Calculated properties

r²SCAN run on Cu1 Ga1 S1 Te1 [I2₁2₁2₁], for T = 600 K finished: upper cut-off frequency enclosing 50% of the integrated spectral thermal conductivity κ(ω) = 36 cm-1, upper cut-off frequency enclosing 90% of the integrated spectral thermal conductivity κ(ω) = 58 cm-1
r2SCAN with spin–orbit coupling run on half-Heusler TiPtGe, electron carriers (remark: The undoped crystal's own electrons and holes change the coefficient by 10 μV/K or more up to 10¹⁹ per cm³ at 900 K, and the second set's often at heavier doping and lower temperature too. Those values hang on the gap, and on giving electrons and holes the same relaxation time) finished: Seebeck coefficient at 900 K and a carrier concentration of 1e+18 cm⁻³ = -351 μV K⁻¹, Seebeck coefficient at 900 K and a carrier concentration of 1e+19 cm⁻³ = -550 μV K⁻¹, Seebeck coefficient at 900 K and a carrier concentration of 1e+20 cm⁻³ = -369 μV K⁻¹, Seebeck coefficient at 900 K and a carrier concentration of 1e+21 cm⁻³ = -206 μV K⁻¹
PBEsol with spin–orbit coupling run on L12-ordered CuAu₃ finished: plasma frequency = 6.4 eV, RMS Fermi speed = 0.88 ×10⁶ m/s, N(E_F) for both spins = 0.32 per eV per atom, λ_e-ph = 0.21, transport electron-phonon coupling constant = 0.22, phonon energy at which the cumulative transport electron-phonon coupling reaches half its total = 10 meV
r2SCAN+rVV10 run on C₆H₂₂N₄O₁₆P₄Zn₄ [P1̄] finished: incompressibility = 47 GPa